[BLYP] NaLi2Nb3Rh3In3 (space group Imm2) (remark: doubtful): electron effective mass m* = 0.22 m0
[LAK] In2LiPS2 (space group No. 119): electron effective mass m* = 0.21 m0
[r2SCAN] Na2InRhCl6 (space group R3): electron effective mass m* = 0.81 m0
[r2SCAN] CaCO3 (calcium carbonate) (space group No. 2): electron effective mass m* = 1.70 m0
[MS1] AlCs3H3Sb3Sc2 (space group No. 146) (remark: doubtful): electron effective mass m* = 1.27 m0
[r2SCAN] FH6N2Rb (space group No. 15): electron effective mass m* = 0.50 m0
[r²SCAN+rVV10] KCaAsCl6 (space group P312): electron effective mass m* = 1.70 m0
[r²SCAN+rVV10] Cu3N2O14Pb2Se2 (space group No. 36): electron effective mass m* = 2.40 m0
[r2SCAN] InN6Y5 (space group No. 10): electron effective mass m* = 0.28 m0
[r²SCAN+rVV10] beta-tin(II) sulfide (space group No. 63): electron effective mass m* = 0.22 m0; vs experiment: SnS (Pnma): electron mass 0.45 m_e (density-of-states, approximate)
[r2SCAN] Rb2ZrF6 (rubidium hexafluorozirconate) (space group No. 164): electron effective mass m* = 7.50 m0
[LDA] CdILiTe (space group No. 160): electron effective mass m* = 0.13 m0
[r2SCAN] HfO6Pb2Ti (space group No. 225) (remark: doubtful): electron effective mass m* = 0.85 m0
[r2SCAN] LuAM (LuAM): electron effective mass m* = 0.43 m0
[r2SCAN] KO6Se2Tl3 (space group No. 12): electron effective mass m* = 0.78 m0
[r2SCAN] Al2B2O7Sr (space group No. 155): electron effective mass m* = 0.54 m0